Within DFT-r2SCAN, cubic RbKBi2O6 [Fm-3m] is found to have a cell volume of 602.0 Å³ and a number of atoms in the cell of 40.
Within SevenNet-l3i5 (machine-learned potential), tetragonal ZrGeO4 [P4/mmm] is found to have a unit-cell volume (Z = 1) of 63.04 Å³.
Within MACE-MPA-0 (machine-learned potential), CsCdN3O6 [R3] is found to have a cell volume V (hexagonal axes, Z = 3) of 517.1 Å³.
tetragonal La5Bi4Sb [I4/m] was studied in r2SCAN+rVV10, where its cell volume (Z = 2) equals 720.8 Å³.
VNbCN [P-6m2] was studied in DFT-r2SCAN, where its volume of the unit cell (4 atoms) equals 46.45 Å³ and its volume per atom equals 11.61 Å³.
monoclinic CoNi2Ge4 [C2/m] was studied in DFT-r2SCAN, where its unit cell volume (Z = 2) equals 196.0 Å³.
rhombohedral RbHS [R3m] was studied in DFT-HSE06, where its volume of the conventional unit cell (hexagonal axes, 9 atoms) equals 245.5 Å³.
Within r2SCAN+rVV10, tetragonal BiGe5Te4 [I4/mmm] is found to have a unit-cell volume (Z = 2) of 521.2 Å³ and a volume per atom of 26.06 Å³.
Within DFT-HSE06, tetragonal LiMnVF6 [P42nm] is found to have a cell volume V (Z = 2) of 211.9 Å³.
Within HSE06+D3, tetragonal LiBiS2 [I41/amd] is found to have a cell volume V (16 atoms) of 323.4 Å³.
Cd2MgSe2Te [Imm2] was studied in PET-MAD-S 1.6 (machine-learned potential), where its unit cell volume (Z = 2) equals 362.0 Å³.
monoclinic LuSe2 [C2/m] was studied in optB88-vdW, where its unit-cell volume equals 306.5 Å³ and its number of formula units Z equals 4.
LiBe3NOF8 [R3] was studied in r2SCAN+D3, where its volume of the conventional unit cell (hexagonal axes) equals 1901 Å³ and its number of atoms in the cell equals 126.
Within DFT-r2SCAN, orthorhombic LiCaN [Pnma] is found to have a volume of the unit cell (12 atoms) of 170.7 Å³.
Within r2SCAN+rVV10, K4VP2S9 [Pna21] is found to have a cell volume of 1647 Å³ and a number of formula units Z of 4.
monoclinic Sc2FeSi2 [C2/m] was studied in DFT-r2SCAN, where its volume of the unit cell equals 329.2 Å³ and its number of atoms in the cell equals 20.
1T-VTe2 [P-3m1] was studied in rVV10, where its cell volume V (3 atoms) equals 79.78 Å³.
orthorhombic HfTaSnO6 [Imm2] was studied in DFT-r2SCAN, where its volume of the unit cell (Z = 2) equals 193.5 Å³.
Mn2C [Pnnm] was studied in DFT-PBEsol, where its cell volume equals 54.66 Å³, its number of formula units Z equals 2 and its volume per atom equals 9.110 Å³.
Within DFT-r2SCAN, HoNiBi [F-43m] is found to have a conventional cell volume (Z = 4) of 263.0 Å³.
Within PW91, Cs4BiTaBr12 [P-3m1] is found to have a volume of the conventional unit cell (Z = 1) of 718.6 Å³.
hexagonal CoRu3 [P63/mmc] was studied in DFT-r2SCAN, where its volume of the unit cell equals 102.2 Å³ and its number of atoms in the cell equals 8.
Within DFT-r2SCAN, tetragonal Rb2NiH4 [I4/mmm] is found to have a conventional cell volume (Z = 2) of 277.6 Å³.
AlSiNSeF2 [P21/c] was studied in r2SCAN+rVV10, where its cell volume equals 656.2 Å³ and its number of formula units Z equals 8.
tetragonal HfZrPd2Cu2Al2 [P-4m2] was studied in DFT-r2SCAN, where its cell volume equals 125.4 Å³, its number of formula units Z equals 1 and its volume per atom equals 15.67 Å³.
hexagonal TiCrIr6 [P-6m2] was studied in SevenNet-0 (machine-learned potential), where its cell volume equals 114.1 Å³, its number of atoms in the cell equals 8 and its volume per atom equals 14.26 Å³.
Within DFT-r2SCAN, rhombohedral CoAlCr2N4 [R-3m] is found to have a cell volume V (hexagonal axes, Z = 3) of 203.5 Å³.
orthorhombic CsHgZn3As3 [Pmm2] was studied in DFT-r2SCAN, where its unit-cell volume (8 atoms) equals 197.9 Å³.
Within PET-OMat-S+D3(BJ) (machine-learned potential), tetragonal Ag2GaAsSe4 [I-4] is found to have a conventional cell volume of 418.1 Å³ and a number of formula units Z of 2.
orthorhombic IrCo2Al3 [Cmmm] was studied in DFT-PBEsol, where its cell volume equals 144.6 Å³ and its number of formula units Z equals 2.
Within PET-OMat-S (machine-learned potential), tetragonal Hf3Fe2Ni [P4/mmm] is found to have a volume of the unit cell (6 atoms) of 93.67 Å³.
Within r2SCAN+D3(BJ)-ATM, orthorhombic CaAlNO [Pmc21] is found to have a volume of the conventional unit cell of 105.6 Å³, a number of formula units Z of 2 and a volume per atom of 13.20 Å³.